HSE06 run on orthorhombic TiGd2O5, (101) surface, terminated by O over Ti, from the bulk band edges finished: CBM depth below vacuum = 1.98 eV
strained cells' levels (r2SCAN, without spin-orbit coupling) run on MgTe [Fm-3m, no. 225], temperature: 600, bands: hse06, carriers: electrons, doping: 19 finished: electron deformation potential = 2.4 eV
r2SCAN+rVV10 with HSE06 band edges run on Al3AgAs2Te2 [P-4m2, no. 115], C_As defect, in the growth that favours it most (remark: further charges may be stable) finished: formation energy at the VBM for charge state -1 = 1.67 eV
r2SCAN run on Ca2Ni3Ge [R-3m] finished: Vzz at the Ca nucleus = 0.40 ×10²¹ V/m², quadrupole asymmetry parameter for calcium = 0.00, modulus of the calcium nuclear quadrupole coupling e²Qq/h = 0.394 MHz, highest Ca NQR frequency = 0.084 MHz, Vzz at the Ni nucleus = 2.18 ×10²¹ V/m², quadrupole asymmetry parameter for nickel = 0.66
r2SCAN+rVV10 shifted to the HSE06 gap run on CaTlKCl6 [P-31c, no. 163] finished: direct-transition absorption onset at α = 1 × 10⁴ cm⁻¹ = 3.92 eV, calculated offset of the absorption onset above the band gap = 0.04 eV, direct-transition absorption onset at α = 10 × 10⁴ cm⁻¹ = 4.08 eV, α_dir(589 nm) = 0.00 per μm, ideal PCE at 0.5 μm absorber thickness (direct transitions only) = 0.1 %
r2SCAN run on TiMnSe3 [C2/m, no. 12] finished: E_hull = 105 meV per atom, cohesive energy (E_coh) = 4.15 eV atom⁻¹, density = 5.05 g/cc
r2SCAN+rVV10 run on Lu2WO6(001) on a Te(10-10) substrate finished: interfacial work of separation = 0.40 J m-2, smallest cross-interface atomic separation = 2.79 angstrom, potential step due to the interface dipole = 0.34 eV
r2SCAN run on InYLa2O6 [P21/c, no. 14] finished: position of the strongest infrared absorption band = 331 1/cm, maximum IR mode intensity = 1392 km/mol, total IR intensity = 8998 km/mol, largest ωLO among the polar modes = 611 1/cm